{"formula": "RhCu2Al4", "sg": "Cmmm", "xc": "PET-OMat-S (machine-learned potential)", "volume of the conventional unit cell (14 atoms) [Å³]": 203.7}